Computed values

| Formula | Space group | Theory | Result | experiment |
|---|---|---|---|---|
| MgGaVO4 | Imma, no. 74 | HSE06 | ε_inf 3.82; real part of the refractive index 1.96; linear birefringence 0.065; normal-incidence reflectance below the band gap 0.105; electronic polarizability volume 8.34 Å³ per formula unit | - |
| clinopyroxene CaFeSi2O6 | - | HSEsol | ε_inf 3.06 | - |
| rock-salt AgCl | Fm-3m | r2SCAN | ε_inf 4.52 | electronic permittivity 3.97 |
| AgPd(SO4)2 | C2/m | HSE06 | ε_inf 4.64; real part of the refractive index 2.15; linear birefringence 0.485; normal-incidence reflectance below the band gap 0.134; electronic polarizability volume 20.2 Å³ per formula unit | - |